| Crystal | Space group | Case | Method | Remark | Result |
|---|---|---|---|---|---|
| orthorhombic zinc tantalate | Pbcn | substitutional Mn impurity at the Zn site, in the growth that favours it most | r2SCAN with HSE06 band edges | - | formation energy in the +3 charge state with the Fermi level at the valence band maximum -5.44 eV; formation energy in the +2 charge state with the Fermi level at the valence band maximum -4.81 eV; formation energy in the +1 charge state with the Fermi level at the valence band maximum -2.63 eV |
| triclinic BiMg3Cr8F48 | P1 | - | r2SCAN+U+rVV10 | - | bulk modulus 24 GPa |
| tetragonal Sr2MgPt4Zn3 | P-4m2 | - | DFT (r2SCAN) | - | average volume per atom 19.8 Å³/atom |
| BaPt2Sb | R-3m | - | r2SCAN+rVV10 | - | shear modulus 28.1 GPa; Young's modulus 75.2 GPa; Poisson's ratio 0.34; calculated density 10.7 g/cm³; bulk modulus 75.0 GPa; elastic anisotropy index Aᵁ 0.83 |
| tetragonal Ag2RuF6 | P4/mnc | - | DFT (r2SCAN) | - | total magnetic moment per atom 0.00 Bohr magnetons per atom |
| cubic Pr6Pd13Cd4 | Im-3m | - | DFT (r2SCAN) | - | free-carrier plasma energy without interband screening 2.78 eV; lowest plasmon excitation energy 10.75 eV; −ε′/ε″ (633 nm) 0.05; percentage of solar radiation absorbed by an opaque slab 44 %; light transmittance τv of a 10 nm layer 24 %; mean interband ε″ (800–2500 nm) 35 |
| LiFe2I2Br6 | P-1 | - | r2SCAN+U+rVV10 | - | E(VB) − E(VB−1) in the spin channel of the valence-band maximum 0.25 eV |
| triclinic NiRu4Ir7 | P-1 | ruthenium-99 Mössbauer spectra | DFT (r2SCAN) | - | average Mössbauer isomer shift (IS) referenced to ruthenium metal -0.11 mm/s |
| trigonal Ti10GeBi6 | P-31m | - | DFT (r2SCAN) | - | bare plasma frequency ωpl 1.87 eV; rms Fermi velocity ⟨v_F²⟩^(1/2) 1.99 ×10⁵ m/s; resistivity–mean free path product (ρλ) 31.5 ×10⁻¹⁶ Ω m²; minimum plasma frequency 1.63 eV; largest principal plasma frequency 2.27 eV; resistivity–mean free path product along the best axis 23.5 ×10⁻¹⁶ Ω m² |
| monoclinic AgTeSe4 (110) | P2/c | 7.9 Å film | hybrid DFT (HSE06) | - | N(E) within ~0.2 eV of EF 0.289 states/eV per atom |
| trigonal Sr3MgRe2N6 | P-3m1 | - | DFT (r2SCAN) | - | energy above hull (E_hull) 0.0 meV per atom; cohesive energy 5.13 eV per atom; calculated density 5.94 g/cm³; formation enthalpy with spin-orbit coupling -0.875 eV per atom |
| SrGa3Cr9O19 | P63/mmc | - | r2SCAN+U | - | Ga–O nearest-neighbor distance 1.83 angstrom; Cr–O nearest-neighbor distance 1.91 angstrom; Sr–O nearest-neighbor distance 2.76 angstrom |
| tetragonal ZnGa2SiAs4 | I-42m | p-type transport | r2SCAN+SOC | - | absolute Seebeck coefficient S(T = 300 K) at doping level N = 1e+18 cm⁻³ 435 μV/K; absolute Seebeck coefficient S(T = 300 K) at doping level N = 1e+19 cm⁻³ 251 μV/K; absolute Seebeck coefficient S(T = 300 K) at doping level N = 1e+20 cm⁻³ 109 μV/K; absolute Seebeck coefficient S(T = 300 K) at doping level N = 1e+21 cm⁻³ 41 μV/K |
| hexagonal Al4SiC4 | - | interstitial H | r2SCAN with HSE06 band edges | - | E(+1/−1) - E_VBM 1.24 eV; E_CBM - E(+1/−1) 0.70 eV |
| Dy4BIBr4 | C2/m | - | r2SCAN+rVV10 | - | (ρλ)_max (worst transport axis) 180 ×10⁻¹⁶ Ω m² |
| α-gallium(III) nitride | - | Ga self-interstitial | r2SCAN with HSE06 band edges | further charges may be stable | zero-phonon transition energy for hole capture by the q = +2 defect 1.86 eV; reorganisation energy λ for hole capture by a centre of charge +2 0.63 eV; average phonon energy for hole capture in charge state +2 71 meV; lower bound to the Huang-Rhys S factor for hole capture at a centre in charge state +2 8.9; classical barrier for nonradiative hole capture in charge state +2 0.60 eV; PL peak position for radiative hole capture by the +2 charge state 1.23 eV |
| orthorhombic Al5P2AsSb2 | Imm2 | at 6 GPa | DFT (r2SCAN) | - | average volume per atom 22.6 Å³/atom |
| trigonal Na2Sc2Hf5N8 | P-3m1 | - | DFT (r2SCAN) | - | average volume per atom 12.9 Å³/atom |
| monoclinic AgZrCl6 | C2/m | - | hybrid DFT (HSE06) | - | calculated VBM–CBM gap 1.59 eV |
| rhombohedral ScZr3Zn8 | R3m | - | DFT (r2SCAN) | - | average volume per atom 16.6 Å³/atom |
| tetragonal Ba2BiO4 | I4/mmm | - | DFT (r2SCAN) | - | shear modulus 47.8 GPa; Young's modulus 123 GPa; Poisson's ratio 0.29; calculated density 7.08 g/cm³; bulk modulus 98.0 GPa; elastic anisotropy index Aᵁ 0.26 |
| tetragonal AgCuZnSiS4 (112) | I-4 | - | DFT (r2SCAN) | - | surface energy γ 0.58 J m⁻² |
| monoclinic C6H11Cl13N2Zn6 | C2 | - | r2SCAN+rVV10 | - | CBM effective mass 0.67 mₑ |
| tetragonal Ti6CoPt | I4/mmm | -1% biaxial strain in the (001) plane | DFT (PBEsol) | - | average volume per atom 15.0 Å³/atom |
| tetragonal Ga3NSb2 | I-4m2 | - | hybrid DFT (HSE06) | - | minimum optical phonon frequency ω_min at the Γ point (imaginary modes negative) 34.55 cm^-1 |
| Sc3Mo2Si3 | P63/mcm | - | DFT (r2SCAN) | - | principal component of the electric field gradient at the scandium site -1.73 ×10²¹ V/m²; electric field gradient asymmetry η at the scandium nucleus 0.33; modulus of the scandium nuclear quadrupole coupling e²Qq/h 9.22 MHz; highest Sc NQR frequency 1.95 MHz; principal component of the electric field gradient at the molybdenum site -7.47 ×10²¹ V/m²; electric field gradient asymmetry η at the molybdenum nucleus 0.00 |
| orthorhombic LaGaOS2 | Pbcm | - | DFT (r2SCAN) | - | percentage lattice strain Δa/a at 1% volume dilatation 0.28; percent change in lattice parameter b per 1% change in volume 0.40; percent c-axis strain at 1% volumetric strain 0.31 |
| orthorhombic CaMgB14 | Imma | - | DFT (r2SCAN) | - | elastic constant C44 201 GPa; elastic constant C55 238 GPa; elastic constant C66 206 GPa |
| Ta4PtSi | P4/mcc | - | DFT (r2SCAN) | - | ε″ (interband, 3 eV) 19; ε″ (interband, 5 eV) 11 |
| tetragonal MnPd2Pt | P4/mmm | - | DFT (r2SCAN) | - | total magnetic moment per atom 0.00 Bohr magnetons per atom |
| orthorhombic Ca2La | Cmcm | - | DFT (r2SCAN) | - | bulk modulus 20 GPa |
| A15 V3Sn | Pm-3n | - | hybrid DFT (HSE06) | - | N(E) within ~0.4 eV of EF 0.866 states/eV per atom |